First-principles data

r2SCAN+U run on tetragonal Cr2VO5 (I41/amd) finished: C_v(50 K) = 12.8 J/(mol K), C_v(100 K) = 48.0 J/(mol K), C_v(200 K) = 109.6 J/(mol K), C_v(298 K) = 144.0 J/(mol K), C_v(600 K) = 181.6 J/(mol K), C_v(1000 K) = 192.8 J/(mol K)
r2SCAN+rVV10 run on monoclinic SrSeO3 (P21/c) finished: C_v(50 K) = 26.0 J/(mol K), C_v(100 K) = 53.5 J/(mol K), C_v(200 K) = 83.0 J/(mol K), C_v(298 K) = 98.5 J/(mol K), C_v(600 K) = 116.0 J/(mol K), C_v(1000 K) = 121.5 J/(mol K)
PBEsol+DMFT run on FeCo2In3Ga (C2/m) finished: electronic heat capacity coefficient = 30.870 mJ/(mol K²)
r2SCAN, quasi-harmonic to first order, at constant pressure, with the electrons' part, if any run on orthorhombic Sc2ZrN3 (Immm) finished: constant-pressure heat capacity C_p at 300 K computed with the r2SCAN functional = 116.4 J/(mol K)
r2SCAN meta-GGA run on monoclinic HfTi2Ni4As4 (Pm) finished: hull distance = 11 meV atom⁻¹, E_coh = 4.93 eV per atom, density of states at the Fermi energy = 0.18 per eV per atom, bare Sommerfeld coefficient = 4.6 mJ/(mol K²), calculated density = 8.20 g/cm³, formation energy E_f calculated with spin–orbit coupling (SOC) = -0.765 eV per atom
r2SCAN meta-GGA run on Zr3Rh2Pd (P4/mmm) finished: hull distance = 82 meV atom⁻¹, E_coh = 6.07 eV per atom, density of states at the Fermi energy = 0.91 per eV per atom, bare Sommerfeld coefficient = 12.90 mJ/(mol K²), calculated density = 9.02 g/cm³
PBEsol+DMFT run on cubic Hf2FeCu (Fm-3m), (110)-oriented surface, 8.9 Å slab finished: electronic heat capacity coefficient = 10.116 mJ/(mol K²)
r2SCAN meta-GGA run on tetragonal La2Ag3AuAl4 (P-4m2) finished: hull distance = 44 meV atom⁻¹, E_coh = 3.91 eV per atom, density of states at the Fermi energy = 0.60 per eV per atom, bare Sommerfeld coefficient = 14.1 mJ/(mol K²), calculated density = 7.10 g/cm³, formation energy E_f calculated with spin–orbit coupling (SOC) = -0.490 eV per atom
r2SCAN meta-GGA run on orthorhombic La12ZnSi5 (Immm) finished: hull distance = 50 meV atom⁻¹, E_coh = 4.49 eV per atom, density of states at the Fermi energy = 0.92 per eV per atom, bare Sommerfeld coefficient = 39.1 mJ/(mol K²), calculated density = 5.73 g/cm³
r2SCAN meta-GGA run on rhombohedral Sr2Pd6AlP (R-3m) finished: hull distance = 64 meV atom⁻¹, E_coh = 4.28 eV per atom, density of states at the Fermi energy = 0.07 per eV per atom, bare Sommerfeld coefficient = 1.8 mJ/(mol K²), calculated density = 7.12 g/cm³
PBEsol+DMFT run on tetragonal MoPtAl2 (P4/mmm) finished: electronic heat capacity coefficient = 8.056 mJ/(mol K²)
PET-OMAD-S (machine-learned potential) run on double perovskite Ba2ScSbO6 finished: lowest zone-center optical phonon frequency (negative if imaginary) = 105.7 cm-1, mean linear thermal expansivity at 300 K = 9.268 ppm/°C, Grüneisen constant γ at 300 K = 1.623, molar heat capacity at constant pressure and 300 K = 208.0 J/(mol K), entropy (298.15 K) = 232.2 J/(mol K)
PBEsol+DMFT run on tetragonal Ti2VW3 (P4/mmm) finished: electronic heat capacity coefficient = 23.394 mJ/(mol K²)
PBEsol+DMFT run on delta-Al3Ni2 finished: electronic heat capacity coefficient = 3.365 mJ/(mol K²)
r2SCAN+U run on orthorhombic Cr2ZrSbO8 (Cmmm) finished: hull distance = 90 meV atom⁻¹, density of states at the Fermi energy = 0.30 per eV per atom, bare Sommerfeld coefficient = 8.4 mJ/(mol K²), calculated density = 5.60 g/cm³, formation energy E_f calculated with spin–orbit coupling (SOC) = -2.384 eV per atom
r2SCAN meta-GGA run on orthorhombic Y6CuAg5 (Immm) finished: hull distance = 8 meV atom⁻¹, E_coh = 3.88 eV per atom, density of states at the Fermi energy = 0.56 per eV per atom, bare Sommerfeld coefficient = 15.8 mJ/(mol K²), calculated density = 6.74 g/cm³
r2SCAN+U run on tetragonal Sr2NiRhO6 (I4/m) finished: vibrational entropy at 50 K = 16 J/(mol K), vibrational entropy at 100 K = 61 J/(mol K), vibrational entropy at 200 K = 153 J/(mol K), vibrational entropy at 298 K = 227 J/(mol K), vibrational entropy at 600 K = 382 J/(mol K), vibrational entropy at 1000 K = 505 J/(mol K)
PBEsol+DMFT run on tetragonal BaRu2Sb2 (I4/mmm) finished: electronic heat capacity coefficient = 4.525 mJ/(mol K²)
r2SCAN meta-GGA run on tetragonal Sc3Pd12Cu (P4/mmm) finished: hull distance = 19 meV atom⁻¹, E_coh = 4.73 eV per atom, density of states at the Fermi energy = 0.82 per eV per atom, bare Sommerfeld coefficient = 31.0 mJ/(mol K²), calculated density = 9.99 g/cm³
PBEsol+DMFT run on Ba4Co2AuZn (P-6m2) finished: electronic heat capacity coefficient = 43.448 mJ/(mol K²)
r2SCAN meta-GGA run on Ca8Pd2Cu (Cm) finished: hull distance = 88 meV atom⁻¹, E_coh = 2.86 eV per atom, density of states at the Fermi energy = 0.64 per eV per atom, bare Sommerfeld coefficient = 16.6 mJ/(mol K²), calculated density = 2.87 g/cm³
DFT (PBEsol) run on ilmenite MgTiO3 finished: mean linear thermal expansivity at 300 K = 8.059 ppm/°C, Grüneisen constant γ at 300 K = 1.389, molar heat capacity at constant pressure and 300 K = 92.90 J/(mol K), entropy (298.15 K) = 75.10 J/(mol K); vs measured: linear thermal expansion coefficient 9.2 10⁻⁶/K (313 to 673 K, commercial dielectric ceramic grade), heat capacity 91.88 J/(mol K) (298 K), standard entropy 74.6 J/(mol K) (geikelite, 298.15 K)
r2SCAN meta-GGA run on monoclinic Ca3La2Ru2 (C2/m) finished: hull distance = 49 meV atom⁻¹, E_coh = 3.94 eV per atom, density of states at the Fermi energy = 0.65 per eV per atom, bare Sommerfeld coefficient = 10.71 mJ/(mol K²), calculated density = 4.73 g/cm³
a learned potential, harmonic, on a structure that the potential relaxed and DFT didn't run on orthorhombic CoSnTa2O8 (Cmmm) finished: MLIP ratio of the top to the bottom of the first phonon gap (1 if gapless) = 1, E_ZP (ML potential) = 70.0 meV atom⁻¹, vibrational entropy at 298 K from a machine-learning potential = 226 J/(mol K)
r2SCAN meta-GGA run on α-Ta3P finished: hull distance = 0.0 meV atom⁻¹, E_coh = 7.48 eV per atom, density of states at the Fermi energy = 0.50 per eV per atom, bare Sommerfeld coefficient = 4.72 mJ/(mol K²), calculated density = 14.68 g/cm³, formation energy E_f calculated with spin–orbit coupling (SOC) = -0.684 eV per atom; vs measured: density 14.746 g/cm³ (X-ray)
r2SCAN meta-GGA run on monoclinic TiTa5C6 (C2/m) finished: hull distance = 0.0 meV atom⁻¹, E_coh = 8.29 eV per atom, density of states at the Fermi energy = 0.31 per eV per atom, bare Sommerfeld coefficient = 8.8 mJ/(mol K²), calculated density = 12.94 g/cm³, formation energy E_f calculated with spin–orbit coupling (SOC) = -0.767 eV per atom
r2SCAN meta-GGA run on orthorhombic LaEu2PdPt2Pb3 (Amm2) finished: hull distance = 0.0 meV atom⁻¹, E_coh = 4.45 eV per atom, density of states at the Fermi energy = 0.87 per eV per atom, bare Sommerfeld coefficient = 18.45 mJ/(mol K²), calculated density = 11.71 g/cm³, formation energy E_f calculated with spin–orbit coupling (SOC) = -0.860 eV per atom
PBEsol+DMFT run on trigonal NiPt (P3m1), (11-20)-oriented surface, 4.0 Å slab finished: electronic heat capacity coefficient = 27.06 mJ/(mol K²)
r2SCAN meta-GGA run on tetragonal BaEuAg2S2F2 (P4mm) finished: hull distance = 38 meV atom⁻¹, E_coh = 4.44 eV per atom, density of states at the Fermi energy = 0.24 per eV per atom, bare Sommerfeld coefficient = 4.56 mJ/(mol K²), calculated density = 6.39 g/cm³
r2SCAN, quasi-harmonic to first order, at constant pressure, with the electrons' part, if any run on alpha-Ge3N4 finished: constant-pressure heat capacity C_p at 300 K computed with the r2SCAN functional = 114.8 J/(mol K)
r2SCAN meta-GGA run on Pd2RuTe2 (Ibam) finished: hull distance = 84 meV atom⁻¹, E_coh = 4.07 eV per atom, density of states at the Fermi energy = 0.47 per eV per atom, bare Sommerfeld coefficient = 5.50 mJ/(mol K²), calculated density = 9.69 g/cm³, formation energy E_f calculated with spin–orbit coupling (SOC) = -0.248 eV per atom
first-order quasi-harmonic phonons in HSE06 (with r2SCAN's k-mesh correction) run on rhombohedral TiNb3O6 (R-3) finished: mean linear thermal expansivity α_V/3 at 300 K from HSE06 = 4.6 ppm/°C, mean linear thermal expansion coefficient from 300 to 1000 K calculated with HSE06 = 5.8 ppm/°C, Grüneisen γ (300 K, HSE06) = 0.96, HSE06-calculated thermal pressure slope α_V·K_T at 300 K = 2.30 MPa/K, B_Reuss at 300 K from HSE06 = 164.8 GPa, C_p(300 K) from HSE06 = 189 J/(mol K)